PBEsol+DMFT run on AgMnBr3 (C2/m), neutral Ag vacancy, 30-atom cell finished: largest long-lived d-shell local moment in the paramagnetic state = 4.826 μ_B, largest equal-time local magnetic moment of any d shell = 4.844 μ_B
r2SCAN+rVV10 run on bcc Ta (110)/monoclinic Cu2SiS3 (010) interface finished: closest atomic contact across the interface = 2.38 angstrom, interface dipole potential step ΔV = 0.292 eV
r2SCAN with HSE06 band edges run on CsK2Ho(PO4)2 (P-3m1), Cs vacancy (remark: further charges may be stable) finished: FWHM at 300 K of the luminescence from electron capture by a centre of charge 0 = 0.84 eV
r2SCAN run on tetragonal K2SiTe5 (I4/mcm) finished: calculated band gap Eg = 0.87 eV
r2SCAN run on tetragonal magnesium aluminum silicide (MgAl2Si2) (P42/nmc) finished: formation energy from the elements = 0.05 eV/atom
r2SCAN run on Sr2IrO4 (I4/mmm) (remark: has imaginary modes) finished: largest imaginary phonon frequency = -171 cm^-1
r2SCAN run on CaYPt4Sn2 (P-6m2) finished: single-crystal elastic constant C11 = 202 GPa, single-crystal elastic constant C12 = 117 GPa, single-crystal elastic constant C13 = 68.8 GPa, single-crystal elastic constant C33 = 146 GPa, single-crystal elastic constant C44 = 47.0 GPa
r2SCAN run on hexagonal Sc2Re3Al intermetallic (P63/mmc) finished: electric field gradient Vzz at Sc = -0.87 ×10²¹ V/m², η of the EFG at Sc = 0.00, Sc quadrupolar coupling magnitude = 4.64 MHz, highest NQR transition frequency for Sc = 0.993 MHz, electric field gradient Vzz at Re = -24.8 ×10²¹ V/m², η of the EFG at Re = 0.89
r2SCAN run on rhombohedral yttrium gallium oxide (YGaO3) (R3c) finished: average electron effective mass = 0.47 m_0
r2SCAN run on monoclinic Ba6Pt3Ag intermetallic (P21/m) finished: average Ba Bader charge = 1.09 e, average Pt Bader charge = -1.77 e, average Ag Bader charge = -1.25 e
r2SCAN shifted to the HSE06 gap run on monoclinic lithium uranium tin selenide (Li2USnSe4) (P2/m) finished: calculated optical absorption onset relative to Eg = 0.43 eV, direct absorption onset at α = 10 μm⁻¹ = 2.16 eV, absorption coefficient at 589 nm from direct transitions = 9.0 per μm, ideal PCE at 0.5 μm absorber thickness (direct transitions only) = 21.0 %
r2SCAN+rVV10 run on monoclinic AuGe2Te2 (C2/c) finished: ħω_p (intraband, unscreened) = 3.27 eV, unscreened plasma energy (minimum over polarisation directions) = 2.78 eV, lowest bulk plasmon energy = 15.92 eV, solar energy absorption of an opaque layer = 48 %, visible light transmittance of a 10 nm film = 21 %, hyperbolic bandwidth = 0.00 eV
r2SCAN with HSE06 band edges run on Cu3NbSe2S2 (Cmm2), S vacancy, in the growth that favours it most finished: E_form (EF at midgap) = 3.26 eV
HSE06 run on monoclinic strontium zinc cobalt oxide (Sr3ZnCoO6) (C2/c), (001) surface plane, outermost layer O, subsurface SrZn, from the bulk band edges finished: E_vac − E_CBM = 2.36 eV
r2SCAN run on monoclinic HfP2O7 (P21/c) finished: calculated band gap Eg = 5.88 eV
r2SCAN+rVV10 run on Nb3InBi (I4mm) finished: mass per unit volume = 10.06 g/cm³, signed distance to the hull of all other phases (positive above) = 193 meV per atom, E_coh per atom = 5.00 eV/atom, DOS(EF) = 0.59 per eV per atom
r2SCAN run on monoclinic strontium magnesium oxide (Sr5MgO6) (C2/m) finished: mass per unit volume = 4.860 g/cm³, average nearest-neighbor distance ⟨dNN⟩ = 2.420 angstrom, lattice parameter a = 6.165 angstrom, cell parameter along the b axis = 10.70 angstrom, lattice constant c = 6.138 angstrom, β (conventional cell) = 109.5 degrees
GW (G0W0 from r2SCAN) run on BaTeO4 (P21/c) finished: calculated smallest valence-to-conduction band separation at the same k-point = 5.15 eV, QP weight at the VBM = 0.77, Z_CBM = 0.83, calculated band gap with SOC = 5.15 eV, calculated direct band gap with SOC = 5.15 eV
PBEsol run on monoclinic Sc3InGa2Al4N10 (C2) (remark: doubtful: it relaxed to a cell whose proportions differ from the given one's by over 8%) finished: average electron effective mass = 0.36 m_0
r2SCAN run on Fe36Co32Ta20W12 amorphous alloy (remark: a learned potential made the glass; this method failed its lab check) finished: vibrational contribution to the thermal conductivity at 300 K = 0.54 W/(m K)
r2SCAN run on monoclinic Sr6CaMg2 intermetallic (C2/m) finished: Mg quadrupolar coupling magnitude = 1.57 MHz, highest NQR transition frequency for Mg = 0.464 MHz
HSE06 run on D022 NbAl3, [100] axis strained uniaxially by -1.5% finished: atomic volume = 15.6 Å3/atom
HSE06 + SOC run on orthorhombic lanthanum tantalum oxide (LaTaO4) (Pbca), electron transport finished: maximum PF/τ at 300 K = 11 ×10¹⁰ W/(m K² s), maximum PF/τ at 600 K = 21 ×10¹⁰ W/(m K² s), maximum PF/τ at 900 K = 31 ×10¹⁰ W/(m K² s)
r2SCAN shifted to the HSE06 gap run on orthorhombic lanthanum chromium sulfide (LaCrS3) (Pnma) finished: refractive index along the a axis at 589 nm = 3.74, refractive index along the b axis at 589 nm = 3.88, refractive index at 589 nm for light polarized along c = 3.50